Computed values

r2SCAN+rVV10 predicts that LaZn(110) (Pm-3m) deposited on PbTiO3(100) (P4mm) has a shortest interfacial contact distance of 2.42 Å and an interfacial dipole shift of -0.394 eV.